Hf2CrPd (No. 225) by PET-OMat-S (machine-learned potential) => volume of the unit cell (Z = 4) 274.9 Å³
YPt2Si (No. 62) by r²SCAN+SOC => volume of the unit cell (16 atoms) 278.1 Å³
SnGe2Se3 (No. 164) by PBE => volume of the unit cell (6 atoms) 145.4 Å³
Li2RuSb2 (No. 63) by PBEsol => volume of the unit cell (Z = 4) 418.7 Å³